Simulation summary

crystal; space group; method; result
CuBiTe; Pmn21; r2SCAN meta-GGA; "unit cell volume 152.7 Å³; number of atoms in the cell 6"
Ti2RuRh; Fm-3m; DFT (PBEsol); "unit cell volume 227.9 Å³; number of atoms in the cell 16; volume per atom 14.24 Å³"
BaAl2Ge2; I4/mmm; r2SCAN meta-GGA; conventional cell volume (10 atoms) 237.9 Å³
rutile hafnium oxide; -; PET-OMAD-S (machine-learned potential); "conventional cell volume 74.24 Å³; number of formula units Z 2"
InSn3Sb; Imm2; r2SCAN+rVV10; "conventional cell volume 699.8 Å³; number of formula units Z 4"
TaNb3Ru4; Imm2; r2SCAN meta-GGA; "unit cell volume 252.2 Å³; number of formula units Z 2"
Ga6SbIO14F2; P1; optB86b-vdW; "volume of the conventional unit cell 253.9 Å³; number of formula units Z 1"
Ni5Zn; P-62m; r2SCAN meta-GGA; "cell volume V 65.10 Å³; number of formula units Z 1"
AlB2-type BaGa2; -; PET-OMat-S (machine-learned potential); unit-cell volume (Z = 1) 88.41 Å³
CoNiGe4; P4/mmm; PET-OMat-S (machine-learned potential); cell volume V (6 atoms) 91.49 Å³
sodium antimony disulfide; R-3m; r2SCAN+rVV10; "cell volume (hexagonal axes) 269.5 Å³; number of atoms in the cell 12"
Sr6GaAs5; P63/mcm; PET-OMAD-S (machine-learned potential); "unit-cell volume (24 atoms) 798.6 Å³; volume per atom 33.27 Å³"
Zr2NbIn; P4/mmm; r2SCAN meta-GGA; conventional cell volume (4 atoms) 85.28 Å³
Sn2SiN4; Imma; SOGGA; "cell volume V 319.6 Å³; number of formula units Z 4; volume per atom 11.42 Å³"
Tl2Mn3F8; C2/m; r2SCAN+U; "cell volume V 459.4 Å³; number of formula units Z 2"
H6Si2O; I41md; DFT (PBE); "unit cell volume 725.8 Å³; number of formula units Z 4"